First-principles data

Task: estimate the DFT (PBEsol) result for tetragonal Fe2NiB2 in P4/mbm.
Answer: magnetic moment 3.08 μB per formula unit

Q: What does SOGGA give for orthorhombic FeCoNi3 in Cmcm?
A: The total spin moment is 6.28 μB/formula unit.

Q: What does r2SCAN+rVV10 give for cubic Mn2WGa in Fm-3m?
A: The magnetic moment per formula unit is 5.25 μB.

Task: estimate the r2SCAN+rVV10 result for rhombohedral Sr7Cd4As4Te5 in R-3m.
Answer: magnetic moment per formula unit 0.00 μB

Task: estimate the OFR2 result for cubic Fe2CoRu in Fm-3m.
Answer: magnetic moment per formula unit 8.77 μB

Task: estimate the r2SCAN meta-GGA result for rhombohedral Lu4Nb2O11 in R32.
Answer: magnetic moment 0.00 μB/formula unit

Task: estimate the r2SCAN+U result for CoCrO(PO4) in C2/c.
Answer: net magnetic moment 0.00 μB/formula unit

Task: estimate the HSE06 hybrid DFT result for Co4Hf3V in Im-3m (remark: another spin order may be lower).
Answer: total magnetic moment per formula unit 5.40 μB